Simulation summary

YHf$_2$Zn$_9$ in R$\bar{3}$m by DFT-r2SCAN => resistivity times mean free path along worst axis 14.9 ×10⁻¹⁶ Ω m², spin polarisation of current -1 %
NiPd$_4$In$_5$ in P4/mmm by DFT-r2SCAN => resistivity times mean free path along worst axis 11.0 ×10⁻¹⁶ Ω m²
Ni$_{14}$PtCu in Amm2 by DFT-r2SCAN => resistivity times mean free path along worst axis 9.77 ×10⁻¹⁶ Ω m², spin polarisation of current 59 %
RhIr$_4$ in R$\bar{3}$m by DFT-r2SCAN => resistivity times mean free path along worst axis 4.63 ×10⁻¹⁶ Ω m²
Pt2CuSn in P4/mmm by DFT-r2SCAN => resistivity times mean free path along worst axis 16.4 ×10⁻¹⁶ Ω m²
Pd8Au2S in P-1 by DFT-r2SCAN => resistivity times mean free path along worst axis 17.6 ×10⁻¹⁶ Ω m²
Cr$_2$Ni$_6$Ru in C2/m by DFT-r2SCAN => resistivity times mean free path along worst axis 19.4 ×10⁻¹⁶ Ω m²
SrLaRh$_2$Al$_4$ in Amm2 by DFT-r2SCAN => resistivity times mean free path along worst axis 24.6 ×10⁻¹⁶ Ω m²
Fe2As3 in R-3c by DFT-r2SCAN => resistivity times mean free path along worst axis 149 ×10⁻¹⁶ Ω m²
Sr$_2$Pd$_2$Pt$_2$P$_3$ in I$\bar{4}$m2 by DFT-r2SCAN => resistivity times mean free path along worst axis 63.1 ×10⁻¹⁶ Ω m²
Ba$_8$PdPt$_2$In in P2/m by DFT-r2SCAN => resistivity times mean free path along worst axis 73.4 ×10⁻¹⁶ Ω m²
Hf2Ta3Ru in P63/mmc by DFT-r2SCAN => resistivity times mean free path along worst axis 46.1 ×10⁻¹⁶ Ω m²
La$_2$RuCu in Amm2 by DFT-r2SCAN => resistivity times mean free path along worst axis 20.4 ×10⁻¹⁶ Ω m²
Mg$_3$Ru$_3$Ga$_2$B in P$\bar{6}$2m by DFT-r2SCAN => resistivity times mean free path along worst axis 34.7 ×10⁻¹⁶ Ω m²
CaCu5-type SrCu5 in P6/mmm by DFT-r2SCAN => resistivity times mean free path along worst axis 14.6 ×10⁻¹⁶ Ω m²
Zr2Ti3S2 in C2/m by DFT-r2SCAN => resistivity times mean free path along worst axis 26.1 ×10⁻¹⁶ Ω m²